Simulation summary

Compound; Symmetry; Functional; Remark; Result
Cs2O5Se2; #1; PBEsol; -; "unit cell volume 231.6 Å³; number of formula units Z 1; volume per atom 25.73 Å³"
I6TcV; #11; r2SCAN+rVV10; -; "unit-cell volume 560.8 Å³; number of formula units Z 2"
Se5SnY5; #12; r2SCAN+rVV10; -; "unit cell volume 594.0 Å³; number of formula units Z 2; volume per atom 27.00 Å³"
ZrCo6Pb4Si2; P-6m2; PBEsol; -; "conventional cell volume (13 atoms) 197.6 Å³; volume per atom 15.20 Å³"
In2N4ScY; #8; LDA; -; "conventional cell volume 198.5 Å³; number of formula units Z 2"
Na3Y2(BO3)3; Amm2; r2SCAN; -; unit-cell volume (34 atoms) 375.4 Å³
C2F4Lu3Y; #8; PBEsol; doubtful: two programs disagree under PBEsol; cell volume (Z = 2) 325.8 Å³
MgSrZn; #187; MACE-MPA-0 (machine-learned potential); -; "unit cell volume 87.91 Å³; number of formula units Z 1"
Ta2Mo; Fmmm; r2SCAN+SOC; -; "volume of the conventional unit cell 205.8 Å³; number of formula units Z 4"
Na2O4RbSb; #23; r2SCAN; -; "unit cell volume 270.8 Å³; number of atoms in the cell 16"
AgGaGeSe4; I-4; PBEsol; -; cell volume V (14 atoms) 341.2 Å³
Pb2TiVO6; P4/mmm; LDA; -; "unit-cell volume 114.0 Å³; number of atoms in the cell 10"